Calculated properties

According to PBEsol, ordered BaHf0.5Ti0.5S3 [P4mm] has a unit cell volume of 230.4 Å³ and a number of atoms in the cell of 10.